Mg<sub>2</sub>Hg<sub>2</sub>ZnS<sub>5</sub> (R3m, no. 160) / PET-OMat-S (machine-learned potential) / cell volume V (hexagonal axes): 720.4 Å³ / number of formula units Z: 3
Nb<sub>2</sub>CrRu (Fm-3m, no. 225) / DFT-PBEsol / cell volume V: 238.4 Å³ / number of atoms in the cell: 16
kotulskite (PdTe) / DFT-PBEsol / cell volume V (Z = 2): 84.98 Å³
Ni2C (I4/mcm) / DFT-HSE06 (remark: doubtful) / cell volume V (Z = 4): 107.3 Å³
Ag<sub>2</sub>CuGaF<sub>6</sub> (C2/m, no. 12) / DFT-PBEsol / cell volume V (20 atoms): 269.8 Å³
IrCuGa<sub>4</sub> (P4/mmm, no. 123) / PET-OMAD-S (machine-learned potential) / cell volume V: 98.09 Å³ / number of atoms in the cell: 6
Ti<sub>3</sub>Si<sub>4</sub>Se (I-4m2, no. 119) / DFT-r2SCAN / cell volume V: 484.8 Å³ / number of formula units Z: 4
Ti<sub>3</sub>MoN<sub>5</sub> (Cmcm, no. 63) / DFT-r2SCAN / cell volume V: 738.7 Å³ / number of atoms in the cell: 72 / volume per atom: 10.26 Å³
Rh(BF<sub>4</sub>)F<sub>2</sub> (P2<sub>1</sub>/c, no. 14) / DFT-r2SCAN / cell volume V (32 atoms): 372.5 Å³ / volume per atom: 11.64 Å³
KMg<sub>2</sub>Cd<sub>2</sub>P<sub>3</sub> (R-3m, no. 166) / DFT (LDA) / cell volume V (hexagonal axes): 543.7 Å³ / number of atoms in the cell: 24
Al<sub>3</sub>PAs<sub>2</sub> (Imm2, no. 44) / PET-OMat-S (machine-learned potential) / cell volume V: 271.2 Å³ / number of atoms in the cell: 12
Sr2WO4 (Fmmm) / DFT-PBEsol / cell volume V (28 atoms): 390.8 Å³ / volume per atom: 13.96 Å³
La<sub>2</sub>Zn<sub>4</sub>Al<sub>3</sub>Si (P-4m2, no. 115) / DFT-r2SCAN / cell volume V: 195.8 Å³ / number of formula units Z: 1 / volume per atom: 19.58 Å³
CaZn2As2 (P-3m1) / DFT-r2SCAN / cell volume V (Z = 1): 104.0 Å³
La4B6O15 (C2/c) / DFT-r2SCAN / cell volume V (Z = 4): 1071 Å³
rock-salt CaTe (Fm-3m) / LAK / cell volume V: 268.4 Å³ / number of atoms in the cell: 8
BaSrBeAs2 (Cm) / HSEsol / cell volume V (Z = 4): 557.1 Å³
CsGaSbH (P3m1, no. 156) / DFT-r2SCAN / cell volume V: 114.0 Å³ / number of atoms in the cell: 4 / volume per atom: 28.49 Å³
Na3Ce2MnSe6 (C2/m) / r²SCAN+rVV10 / cell volume V (Z = 2): 605.0 Å³ / volume per atom: 25.21 Å³
Rb<sub>2</sub>NaLiS<sub>2</sub> (P-4m2, no. 115) / DFT-r2SCAN / cell volume V: 155.1 Å³ / number of formula units Z: 1 / volume per atom: 25.86 Å³
SnSi<sub>3</sub> (P-4m2, no. 115) / DFT-PBE / cell volume V: 95.57 Å³ / number of atoms in the cell: 4
RbTl2SbO4 (Cm) / DFT-r2SCAN / cell volume V (Z = 2): 360.6 Å³
Sr2FeOsO6 (I4/mmm) / PBE+U / cell volume V (Z = 2): 251.6 Å³ / volume per atom: 12.58 Å³
Sr<sub>2</sub>TiZrO<sub>6</sub> (C2/m, no. 12) / HISS / cell volume V: 253.6 Å³ / number of formula units Z: 2
Cd<sub>3</sub>TeSe<sub>2</sub> (Cmc2<sub>1</sub>, no. 36) / r²SCAN+rVV10 / cell volume V: 728.6 Å³ / number of formula units Z: 4
Sr8La (I4/mmm) / DFT-r2SCAN / cell volume V (18 atoms): 979.2 Å³
Cs<sub>2</sub>Li<sub>3</sub>Br<sub>5</sub> (C2/m, no. 12) / MACE-MPA-0 (machine-learned potential) / cell volume V: 656.4 Å³ / number of atoms in the cell: 20
Hf<sub>2</sub>GaB<sub>6</sub> (P6/mmm, no. 191) / DFT-PBEsol / cell volume V (Z = 1): 86.41 Å³ / volume per atom: 9.601 Å³
tetragonal ZrAl<sub>3</sub> / DFT-r2SCAN / cell volume V (16 atoms): 275.7 Å³
Ba6Sc2HfNbO12Br2 (P4mm) / r²SCAN+rVV10 / cell volume V: 411.1 Å³ / number of atoms in the cell: 24 / volume per atom: 17.13 Å³
Nb<sub>2</sub>Mn (I4/mmm, no. 139) / DFT-r2SCAN / cell volume V: 93.54 Å³ / number of formula units Z: 2
Ga2AlP3 (P3m1) / GFN1-xTB (tight binding) / cell volume V: 265.6 Å³ / number of atoms in the cell: 12 / volume per atom: 22.14 Å³